Calculated properties

cubic O3PbTi (Pm-3m)
functional: vdW-DF-C09
unit cell volume (Z = 1): 60.96 Å³

orthorhombic Br2Cl2CsLi2Rb (Amm2)
functional: PBEsol
unit cell volume: 478.1 Å³
number of formula units Z: 2

rhombohedral Ca2PdSe (R-3m)
functional: r²SCANh
unit cell volume (hexagonal axes, Z = 3): 308.8 Å³
volume per atom: 25.73 Å³

rhombohedral Cu2Hf5S12 (R-3m)
functional: r2SCAN
conventional cell volume (hexagonal axes): 1277 Å³
number of formula units Z: 3